First-principles data

compound; symmetry; case; method; result
HgCdSeTe; P-4m2; Pmm2 order with 33% unlike pairs; DFT-r2SCAN; "lattice constant a 4.522 Å; c-axis lattice parameter 12.61 Å; mass density 6.689 g/cm3; average nearest-neighbor distance ⟨d_NN⟩ 2.738 Å"
tetragonal ordered Mg₀.₅Zn₀.₅O; P4̄m2, #115; uniaxial strain ε = +1% along [001]; DFT-r2SCAN; "lattice constant a 3.226 Å; c-axis lattice parameter 4.547 Å; mass density 4.270 g/cm3; average nearest-neighbor distance ⟨d_NN⟩ 1.968 Å; d_min(Mg–first shell) 1.962 Å; largest Mg–ligand distance in the first coordination shell 1.962 Å"